* Ca3Ag2Zn (#123): r²SCAN volume-normalised absorption cross-section of a small spherical particle in water over 400–700 nm 43 μm²/μm³, volume-normalised absorption cross-section of a small spherical particle in water over 700–1350 nm 5.6 μm²/μm³
* FrLiCdTe2 (#119): r2SCAN shifted to the HSE06 gap+SOC calculated E_onset − E_g 0.07 eV, direct absorption onset at α = 10 μm⁻¹ 3.03 eV, optical absorption coefficient for vertical transitions at a wavelength of 589 nm 1.5 per μm, ideal solar cell efficiency for a 0.5 μm thick absorber with direct absorption only 20.5 %
* CaPdIn2 (#63), (001) facet, 11.6 Å film: LDA (VWN) DOS near E_F (about ±0.2 eV) 0.556 states/eV per atom
* V9O21(PO4) (#82): r2SCAN shifted to the HSE06 gap calculated E_onset − E_g 0.49 eV, direct absorption onset at α = 10 μm⁻¹ 2.81 eV, optical absorption coefficient for vertical transitions at a wavelength of 589 nm 0.00 per μm, ideal solar cell efficiency for a 0.5 μm thick absorber with direct absorption only 12.0 %